DFT results

* Ca₃Ga₂N₄ (C2/c, no. 15), (100) facet, terminated by a half-occupied layer of Ca over CaN: r²SCAN offset of the empty surface band minimum below the bulk CBM 1.74 eV, mean of the two principal surface stresses (tension positive) 1.6 N/m
* RbK₂LaCl₆ (R3, no. 146): HSE06 calculated electronic band gap 6.75 eV
* Zr3Se4 (P63/m): r2SCAN+rVV10 DOS at E_F 0.22 per eV per atom
* NiTi3S6 (P-31c): r2SCAN+SOC local orbital moment on Ni for spin quantisation along the c axis 0.062 μB, Ni orbital moment for magnetization along [1 1̄ 0] 0.057 μB
* Ag5PTe2S4 (Amm2), electrons: r2SCAN+SOC (remark: The undoped crystal's own electrons and holes change the coefficient by 10 μV/K or more up to 10²⁰ per cm³ at 300 K, up to 10²⁰ at 600 K and up to 10²⁰ at 900 K, and the second set's often at heavier doping and lower temperature too. Those values hang on the overlap, and on giving electrons and holes the same relaxation time. r2SCAN can close a real gap. HSE06 gives these bands a gap of 0.16 eV) largest ratio of power factor to scattering time at 600 K with a thermopower of at least 100 μV/K in magnitude 38 ×10¹⁰ W/(m K² s)
* Pd₃InP (P1, no. 1): HSE06 calculated electronic band gap 0.00 eV
* YZr₂ (Cmcm, no. 63): r²SCAN CIE L* 81, CIELAB red-green coordinate a* 1, CIELAB yellow-blue coordinate b* 1, C*_ab 2
* Sc3Co2Pt (P4/mmm): r²SCAN C11 199 GPa, C12 76.2 GPa, C13 73.3 GPa, C33 205 GPa, C44 64.2 GPa, C66 70.3 GPa
* Cm(OH)₂F (P2₁/m, no. 11): r²SCAN hole effective mass along [001] 8.0 m₀, hole effective mass along the b axis 8.7 m₀
* Na₃ThBr₇ (Cm, no. 8): r2SCAN+rVV10 mean Bader atomic volume of sodium 10.1 Å³, mean Bader atomic volume of thorium 21.3 Å³, mean Bader atomic volume of bromine 40.9 Å³
* Rb3Mg2SnCl9 (P-3m1): r2SCAN+rVV10 electron effective mass 0.47 m₀
* RbK2CuF8 (P2/m): HSE06 calculated minimum direct band gap 2.27 eV